We ran PBEsol+SOC on ErZrCo2 [Fm-3m] (remark: another spin order may be lower) and found that its total magnetic moment is 3.47 μB per formula unit. We ran PBE+U on Na2V3O8 [P4bm] and found that its net magnetic moment is 1.00 μB/formula unit. When EuMn2P2 [P-3m1] is calculated with MVS (remark: other calculations of this phase find no net moment), the total magnetic moment is 12.15 μB per formula unit. When BiSbSeBr [R-3m] is calculated with r²SCAN, the total spin moment per formula unit is 0.00 μB.